First-principles data

[HISS] kesterite-type Cu2GeTe4Zn, Cr-for-Ge substitution, 1 out of 4 (remark: doubtful: the moment doesn't fit the electron count, so bands are partly filled on this k-mesh): calculated energy gap between occupied and unoccupied states = 0.000 eV, net spin magnetic moment per cell = 2.75 μB, largest atomic spin magnetic moment = 3.622 μB